At the DFT-PBEsol level, Ta₂TiV₂N₅ (P3m1, no. 156) shows a ΔHf of -1.35 eV per atom.